DFT results

MnVC2 (P-6m2, hexagonal) by PET-OMat-S (machine-learned potential) => cell volume V (Z = 1) 33.93 Å³